orthorhombic CaZr2TeO8 (Cmmm) / r2SCAN / RMS atomic displacement (Te, a axis, 298 K): 0.048 Å / RMS atomic displacement (Te, b axis, 298 K): 0.055 Å / rms vibrational amplitude of tellurium in the c direction at 298 K: 0.049 Å / RMS atomic displacement (O, a axis, 298 K): 0.093 Å / RMS atomic displacement (O, b axis, 298 K): 0.085 Å / rms vibrational amplitude of oxygen in the c direction at 298 K: 0.072 Å
tetragonal LaYZn2As2O2 (P4mm) / r2SCAN / rms vibrational amplitude of lanthanum in the c direction at 298 K: 0.086 Å / root-mean-square displacement of lanthanum perpendicular to the c axis at 298 K: 0.074 Å / rms vibrational amplitude of yttrium in the c direction at 298 K: 0.083 Å / root-mean-square displacement of yttrium perpendicular to the c axis at 298 K: 0.080 Å / rms vibrational amplitude of zinc in the c direction at 298 K: 0.117 Å / root-mean-square displacement of zinc perpendicular to the c axis at 298 K: 0.102 Å
MgPd2PtO6 (Cmmm) / r2SCAN / RMS atomic displacement (Pt, a axis, 298 K): 0.051 Å / RMS atomic displacement (Pt, b axis, 298 K): 0.049 Å / rms vibrational amplitude of platinum in the c direction at 298 K: 0.062 Å / RMS atomic displacement (O, a axis, 298 K): 0.068 Å / RMS atomic displacement (O, b axis, 298 K): 0.068 Å / rms vibrational amplitude of oxygen in the c direction at 298 K: 0.072 Å
monoclinic Mn2HfTe4 (C2/m) / r²SCAN+rVV10 / RMS atomic displacement (Mn, a axis, 298 K): 0.128 Å / RMS atomic displacement (Mn, b axis, 298 K): 0.131 Å / rms vibrational amplitude of manganese in the c direction at 298 K: 0.128 Å / RMS atomic displacement (Hf, a axis, 298 K): 0.090 Å / RMS atomic displacement (Hf, b axis, 298 K): 0.093 Å / rms vibrational amplitude of hafnium in the c direction at 298 K: 0.095 Å
orthorhombic Er2SiO4S (Cmce) / r2SCAN / RMS atomic displacement (O, a axis, 298 K): 0.083 Å / RMS atomic displacement (O, b axis, 298 K): 0.079 Å / rms vibrational amplitude of oxygen in the c direction at 298 K: 0.078 Å / RMS atomic displacement (S, a axis, 298 K): 0.072 Å / RMS atomic displacement (S, b axis, 298 K): 0.078 Å / rms vibrational amplitude of sulfur in the c direction at 298 K: 0.081 Å
Ba2CaAg2S4 (C2/m) / r²SCAN+rVV10 / RMS atomic displacement (Ag, a axis, 298 K): 0.144 Å / RMS atomic displacement (Ag, b axis, 298 K): 0.135 Å / rms vibrational amplitude of silver in the c direction at 298 K: 0.146 Å / RMS atomic displacement (Ba, a axis, 298 K): 0.098 Å / RMS atomic displacement (Ba, b axis, 298 K): 0.100 Å / rms vibrational amplitude of barium in the c direction at 298 K: 0.102 Å
orthorhombic Ba4B2ON4 (Cmce) / r2SCAN / RMS atomic displacement (O, a axis, 298 K): 0.131 Å / RMS atomic displacement (O, b axis, 298 K): 0.102 Å / rms vibrational amplitude of oxygen in the c direction at 298 K: 0.101 Å / RMS atomic displacement (N, a axis, 298 K): 0.158 Å / RMS atomic displacement (N, b axis, 298 K): 0.124 Å / rms vibrational amplitude of nitrogen in the c direction at 298 K: 0.123 Å
orthorhombic Ca3Al2N4 (Pnna) / r2SCAN / RMS atomic displacement (Ca, a axis, 298 K): 0.079 Å / RMS atomic displacement (Ca, b axis, 298 K): 0.097 Å / rms vibrational amplitude of calcium in the c direction at 298 K: 0.088 Å / RMS atomic displacement (Al, a axis, 298 K): 0.066 Å / RMS atomic displacement (Al, b axis, 298 K): 0.061 Å / rms vibrational amplitude of aluminum in the c direction at 298 K: 0.073 Å
CuBSe2 (C2/m) / r2SCAN / RMS atomic displacement (Cu, a axis, 298 K): 0.096 Å / RMS atomic displacement (Cu, b axis, 298 K): 0.151 Å / rms vibrational amplitude of copper in the c direction at 298 K: 0.174 Å / RMS atomic displacement (B, a axis, 298 K): 0.092 Å / RMS atomic displacement (B, b axis, 298 K): 0.109 Å / rms vibrational amplitude of boron in the c direction at 298 K: 0.089 Å
monoclinic Sr(OH)Br (C2/m) / r2SCAN / RMS atomic displacement (Sr, a axis, 298 K): 0.146 Å / RMS atomic displacement (Sr, b axis, 298 K): 0.116 Å / rms vibrational amplitude of strontium in the c direction at 298 K: 0.124 Å / RMS atomic displacement (O, a axis, 298 K): 0.132 Å / RMS atomic displacement (O, b axis, 298 K): 0.124 Å / rms vibrational amplitude of oxygen in the c direction at 298 K: 0.143 Å
KAl2(PO4)2(OH)·4H2O (Pba2) / r²SCAN+rVV10 / RMS atomic displacement (O, a axis, 298 K): 0.094 Å / RMS atomic displacement (O, b axis, 298 K): 0.103 Å / rms vibrational amplitude of oxygen in the c direction at 298 K: 0.097 Å
Cu2MnSiTe4 (I-42m) / r²SCAN+rVV10 / rms vibrational amplitude of copper in the c direction at 298 K: 0.137 Å / root-mean-square displacement of copper perpendicular to the c axis at 298 K: 0.131 Å / rms vibrational amplitude of manganese in the c direction at 298 K: 0.137 Å / root-mean-square displacement of manganese perpendicular to the c axis at 298 K: 0.123 Å / rms vibrational amplitude of silicon in the c direction at 298 K: 0.099 Å / root-mean-square displacement of silicon perpendicular to the c axis at 298 K: 0.104 Å
mullite-type GdMn2O5 / r²SCAN+U / RMS atomic displacement (Gd, a axis, 298 K): 0.063 Å / RMS atomic displacement (Gd, b axis, 298 K): 0.056 Å / rms vibrational amplitude of gadolinium in the c direction at 298 K: 0.063 Å / RMS atomic displacement (Mn, a axis, 298 K): 0.063 Å / RMS atomic displacement (Mn, b axis, 298 K): 0.055 Å / rms vibrational amplitude of manganese in the c direction at 298 K: 0.052 Å
tetragonal Ba5Ho8Mn4O21 (I4/m) / r²SCAN+U / rms vibrational amplitude of oxygen in the c direction at 298 K: 0.085 Å / root-mean-square displacement of oxygen perpendicular to the c axis at 298 K: 0.087 Å
tetragonal BeSiSb2 (I-42d) / r²SCAN+rVV10 / rms vibrational amplitude of beryllium in the c direction at 298 K: 0.100 Å / root-mean-square displacement of beryllium perpendicular to the c axis at 298 K: 0.101 Å / rms vibrational amplitude of silicon in the c direction at 298 K: 0.088 Å / root-mean-square displacement of silicon perpendicular to the c axis at 298 K: 0.089 Å / rms vibrational amplitude of antimony in the c direction at 298 K: 0.086 Å / root-mean-square displacement of antimony perpendicular to the c axis at 298 K: 0.087 Å
triclinic CuMn2CrO6 (P1) / r²SCAN+U / RMS atomic displacement (Cu, a axis, 298 K): 0.067 Å / RMS atomic displacement (Cu, b axis, 298 K): 0.068 Å / rms vibrational amplitude of copper in the c direction at 298 K: 0.066 Å / RMS atomic displacement (Mn, a axis, 298 K): 0.057 Å / RMS atomic displacement (Mn, b axis, 298 K): 0.059 Å / rms vibrational amplitude of manganese in the c direction at 298 K: 0.057 Å
monoclinic Sr6Co5O15 (C2) / r²SCAN+U / RMS atomic displacement (O, a axis, 298 K): 0.084 Å / RMS atomic displacement (O, b axis, 298 K): 0.089 Å / rms vibrational amplitude of oxygen in the c direction at 298 K: 0.086 Å
monoclinic SrAlTaO5 (C2/c) / r2SCAN / RMS atomic displacement (Ta, a axis, 298 K): 0.062 Å / RMS atomic displacement (Ta, b axis, 298 K): 0.059 Å / rms vibrational amplitude of tantalum in the c direction at 298 K: 0.061 Å / RMS atomic displacement (O, a axis, 298 K): 0.088 Å / RMS atomic displacement (O, b axis, 298 K): 0.075 Å / rms vibrational amplitude of oxygen in the c direction at 298 K: 0.090 Å
Cu2FeSiS4 (I-42m) / r2SCAN / rms vibrational amplitude of copper in the c direction at 298 K: 0.117 Å / root-mean-square displacement of copper perpendicular to the c axis at 298 K: 0.117 Å / rms vibrational amplitude of iron in the c direction at 298 K: 0.111 Å / root-mean-square displacement of iron perpendicular to the c axis at 298 K: 0.095 Å / rms vibrational amplitude of silicon in the c direction at 298 K: 0.084 Å / root-mean-square displacement of silicon perpendicular to the c axis at 298 K: 0.083 Å
tetragonal Ba2Ca2BiPO (I4mm) / r²SCAN+rVV10 / rms vibrational amplitude of barium in the c direction at 298 K: 0.119 Å / root-mean-square displacement of barium perpendicular to the c axis at 298 K: 0.107 Å / rms vibrational amplitude of calcium in the c direction at 298 K: 0.105 Å / root-mean-square displacement of calcium perpendicular to the c axis at 298 K: 0.093 Å / rms vibrational amplitude of bismuth in the c direction at 298 K: 0.093 Å / root-mean-square displacement of bismuth perpendicular to the c axis at 298 K: 0.091 Å
triclinic BaLaBiNiO6 (P1) / r²SCAN+U / RMS atomic displacement (Bi, a axis, 298 K): 0.062 Å / RMS atomic displacement (Bi, b axis, 298 K): 0.061 Å / rms vibrational amplitude of bismuth in the c direction at 298 K: 0.060 Å / RMS atomic displacement (Ni, a axis, 298 K): 0.072 Å / RMS atomic displacement (Ni, b axis, 298 K): 0.072 Å / rms vibrational amplitude of nickel in the c direction at 298 K: 0.069 Å
β-MnTe2O5 / r²SCAN+U / RMS atomic displacement (O, a axis, 298 K): 0.122 Å / RMS atomic displacement (O, b axis, 298 K): 0.113 Å / rms vibrational amplitude of oxygen in the c direction at 298 K: 0.127 Å
orthorhombic CsAlSiO4 (Pna21) / r2SCAN / RMS atomic displacement (Cs, a axis, 298 K): 0.132 Å / RMS atomic displacement (Cs, b axis, 298 K): 0.136 Å / rms vibrational amplitude of cesium in the c direction at 298 K: 0.138 Å / RMS atomic displacement (Al, a axis, 298 K): 0.084 Å / RMS atomic displacement (Al, b axis, 298 K): 0.082 Å / rms vibrational amplitude of aluminum in the c direction at 298 K: 0.077 Å